At the r2SCAN + SOC level, Cd$_{2}$OSe (#122) (remark: The undoped crystal's own electrons and holes change the coefficient by 10 μV/K or more up to 10¹⁸ per cm³ at 300 K, up to 10¹⁹ at 600 K and up to 10²⁰ at 900 K, and the second set's often at heavier doping and lower temperature too. Those values, of which some even have their sign reversed, hang on the gap, and on giving electrons and holes the same relaxation time. r2SCAN usually makes a gap too narrow. HSE06 gives these bands a gap of 0.81 eV) shows a σ/τ (undoped, 300 K) of 0.010 ×10¹⁸ per Ω m s, a σ/τ (undoped, 600 K) of 0.38 ×10¹⁸ per Ω m s and a σ/τ (undoped, 900 K) of 1.5 ×10¹⁸ per Ω m s.
According to HSE06 + SOC, Ru$_{3}$Al$_{2}$Si$_{3}$ (#2) has a relaxation-time-normalized electrical conductivity of the undoped crystal along its most conductive axis at room temperature of 2.7e-05 ×10¹⁸ per Ω m s, a relaxation-time-normalized electrical conductivity of the undoped crystal along its most conductive axis at 600 K of 0.029 ×10¹⁸ per Ω m s, a relaxation-time-normalized electrical conductivity of the undoped crystal along its most conductive axis at 900 K of 0.39 ×10¹⁸ per Ω m s, an undoped electrical conductivity over relaxation time along the second principal axis at room temperature of 1.1e-05 ×10¹⁸ per Ω m s, an undoped electrical conductivity over relaxation time along the second principal axis at 600 K of 0.017 ×10¹⁸ per Ω m s and an undoped electrical conductivity over relaxation time along the second principal axis at 900 K of 0.27 ×10¹⁸ per Ω m s.
According to r2SCAN + SOC, AgPS (#62) (remark: The undoped crystal's own electrons and holes change the coefficient by 10 μV/K or more up to 10¹⁹ per cm³ at 600 K and up to 10²⁰ at 900 K, and the second set's often at heavier doping and lower temperature too. Those values, of which some even have their sign reversed, hang on the gap, and on giving electrons and holes the same relaxation time. r2SCAN usually makes a gap too narrow. HSE06 gives these bands a gap of 0.89 eV) has a σ/τ (undoped, 300 K) of 0.0044 ×10¹⁸ per Ω m s, a σ/τ (undoped, 600 K) of 0.34 ×10¹⁸ per Ω m s and a σ/τ (undoped, 900 K) of 1.8 ×10¹⁸ per Ω m s.
According to r2SCAN + SOC, Sr$_{3}$In$_{4}$Pb (#63) (remark: The undoped crystal's own electrons and holes change the coefficient by 10 μV/K or more up to 10²⁰ per cm³ at 300 K, up to 10²¹ at 600 K and up to 10²¹ at 900 K, and the second set's often at heavier doping and lower temperature too. Those values hang on the overlap, and on giving electrons and holes the same relaxation time. r2SCAN can close a real gap. HSE06 gives these bands no gap) has an undoped conductivity σ along lattice vector c divided by scattering time τ at room temperature of 29 ×10¹⁸ per Ω m s, an undoped conductivity σ along lattice vector c divided by scattering time τ at 600 K of 31 ×10¹⁸ per Ω m s and an undoped conductivity σ along lattice vector c divided by scattering time τ at 900 K of 36 ×10¹⁸ per Ω m s.
According to r2SCAN + SOC, Cu$_{2}$HgSiSe$_{2}$S$_{2}$ (#42) (remark: The undoped crystal's own electrons and holes change the coefficient by 10 μV/K or more up to 10¹⁸ per cm³ at 600 K and up to 10¹⁹ at 900 K, and the second set's often at heavier doping and lower temperature too. Those values, of which some even have their sign reversed, hang on the gap, and on giving electrons and holes the same relaxation time. r2SCAN usually makes a gap too narrow. HSE06 gives these bands a gap of 1.30 eV) has an undoped conductivity σ along lattice vector c divided by scattering time τ at room temperature of 4.5e-05 ×10¹⁸ per Ω m s, an undoped conductivity σ along lattice vector c divided by scattering time τ at 600 K of 0.027 ×10¹⁸ per Ω m s and an undoped conductivity σ along lattice vector c divided by scattering time τ at 900 K of 0.27 ×10¹⁸ per Ω m s.
According to r2SCAN + SOC, LiTbGe (P-62m) (remark: The undoped crystal's own electrons and holes change the coefficient by 10 μV/K or more up to 10²⁰ per cm³ at 300 K, up to 10²⁰ at 600 K and up to 10²¹ at 900 K, and the second set's often at heavier doping and lower temperature too. Those values, of which some even have their sign reversed, hang on the overlap, and on giving electrons and holes the same relaxation time. r2SCAN can close a real gap. In the DFT code and without spin-orbit coupling, HSE06 gives these bands no gap) has an intrinsic electrical conductivity in the a direction divided by the relaxation time at room temperature of 4.3 ×10¹⁸ per Ω m s, an intrinsic electrical conductivity in the a direction divided by the relaxation time at 600 K of 6.4 ×10¹⁸ per Ω m s, an intrinsic electrical conductivity in the a direction divided by the relaxation time at 900 K of 8.5 ×10¹⁸ per Ω m s, an undoped conductivity σ along lattice vector c divided by scattering time τ at room temperature of 21 ×10¹⁸ per Ω m s, an undoped conductivity σ along lattice vector c divided by scattering time τ at 600 K of 33 ×10¹⁸ per Ω m s and an undoped conductivity σ along lattice vector c divided by scattering time τ at 900 K of 46 ×10¹⁸ per Ω m s.
At the r2SCAN + SOC level, AgSnAsTe$_{3}$ (#11) (remark: The undoped crystal's own electrons and holes change the coefficient by 10 μV/K or more up to 10¹⁹ per cm³ at 600 K and up to 10²⁰ at 900 K, and the second set's often at heavier doping and lower temperature too. Those values, of which some even have their sign reversed, hang on the gap, and on giving electrons and holes the same relaxation time. r2SCAN usually makes a gap too narrow. HSE06 gives these bands a gap of 0.54 eV) shows a σ$_{3}$/τ (undoped, 300 K) of 0.0022 ×10¹⁸ per Ω m s, a σ$_{3}$/τ (undoped, 600 K) of 0.21 ×10¹⁸ per Ω m s and a σ$_{3}$/τ (undoped, 900 K) of 1.1 ×10¹⁸ per Ω m s.
According to HSE06 + SOC, Ti$_{2}$TeSe$_{6}$ (#12) has a σ$_{3}$/τ (undoped, 300 K) of 0.00037 ×10¹⁸ per Ω m s, a σ$_{3}$/τ (undoped, 600 K) of 0.045 ×10¹⁸ per Ω m s and a σ$_{3}$/τ (undoped, 900 K) of 0.28 ×10¹⁸ per Ω m s.
According to r2SCAN + SOC, CuGaI4 (I-4) has a σ/τ (undoped, 900 K) of 0.00015 ×10¹⁸ per Ω m s.
At the HSE06 + SOC level, AuCl (#141) shows an intrinsic electrical conductivity in the a direction divided by the relaxation time at 900 K of 4.8e-05 ×10¹⁸ per Ω m s and an undoped conductivity σ along lattice vector c divided by scattering time τ at 900 K of 7.5e-05 ×10¹⁸ per Ω m s.
At the HSE06 + SOC level, Cd$_{4}$BeTe$_{5}$ (#82) shows a σ/τ (undoped, 900 K) of 0.00011 ×10¹⁸ per Ω m s.
At the r2SCAN + SOC level, KLaPdO3 (C2/m) (remark: The undoped crystal's own electrons and holes change the coefficient by 10 μV/K or more up to 10¹⁹ per cm³ at 600 K and up to 10²⁰ at 900 K, and the second set's often at heavier doping and lower temperature too. Those values, of which some even have their sign reversed, hang on the gap, and on giving electrons and holes the same relaxation time. r2SCAN usually makes a gap too narrow. HSE06 gives these bands a gap of 2.19 eV) shows a σ/τ (undoped, 600 K) of 0.032 ×10¹⁸ per Ω m s and a σ/τ (undoped, 900 K) of 0.47 ×10¹⁸ per Ω m s.
At the HSE06 + SOC level, BaAg2SnSe3S (P1) shows a relaxation-time-normalized electrical conductivity of the undoped crystal along its most conductive axis at 600 K of 0.00023 ×10¹⁸ per Ω m s, a relaxation-time-normalized electrical conductivity of the undoped crystal along its most conductive axis at 900 K of 0.010 ×10¹⁸ per Ω m s, an undoped electrical conductivity over relaxation time along the second principal axis at 600 K of 0.00019 ×10¹⁸ per Ω m s, an undoped electrical conductivity over relaxation time along the second principal axis at 900 K of 0.0082 ×10¹⁸ per Ω m s, a σ$_{3}$/τ (undoped, 600 K) of 0.00011 ×10¹⁸ per Ω m s and a σ$_{3}$/τ (undoped, 900 K) of 0.0046 ×10¹⁸ per Ω m s.
According to r2SCAN + SOC, Ga$_{3}$AlP$_{4}$ (#215) has a σ/τ (undoped, 900 K) of 0.00015 ×10¹⁸ per Ω m s.
At the HSE06 + SOC level, AgInS$_{2}$ (#33) shows a σ/τ (undoped, 900 K) of 0.00028 ×10¹⁸ per Ω m s.
At the r2SCAN + SOC level, Sb$_{2}$TeS$_{2}$ (#160) (remark: The undoped crystal's own electrons and holes change the coefficient by 10 μV/K or more up to 10¹⁸ per cm³ at 600 K and up to 10¹⁹ at 900 K, and the second set's often at heavier doping and lower temperature too. Those values hang on the gap, and on giving electrons and holes the same relaxation time. r2SCAN usually makes a gap too narrow. HSE06 gives these bands a gap of 0.70 eV) shows an intrinsic electrical conductivity in the a direction divided by the relaxation time at room temperature of 0.00017 ×10¹⁸ per Ω m s, an intrinsic electrical conductivity in the a direction divided by the relaxation time at 600 K of 0.067 ×10¹⁸ per Ω m s, an intrinsic electrical conductivity in the a direction divided by the relaxation time at 900 K of 0.65 ×10¹⁸ per Ω m s, an undoped conductivity σ along lattice vector c divided by scattering time τ at room temperature of 0.00012 ×10¹⁸ per Ω m s, an undoped conductivity σ along lattice vector c divided by scattering time τ at 600 K of 0.040 ×10¹⁸ per Ω m s and an undoped conductivity σ along lattice vector c divided by scattering time τ at 900 K of 0.34 ×10¹⁸ per Ω m s.